When SnBi2ZrO6 (No. 146) is calculated with DFT-r2SCAN, the volume of the unit cell (hexagonal axes, Z = 3) is 455.6 Å³.